First-principles data

When a Mg-on-La substitution in La$_2$Pd$_2$O$_5$ in P4$_2$/m, no. 84 (in the growth that favours it most) is calculated with r²SCAN with HSE06 band edges (remark: further charges may be stable), the charge-state +1 formation energy (E$_F$ at the VB maximum) is 2.50 eV, the charge-state 0 formation energy (E$_F$ at the VB maximum) is 2.07 eV and the charge-state -1 formation energy (E$_F$ at the VB maximum) is 2.58 eV.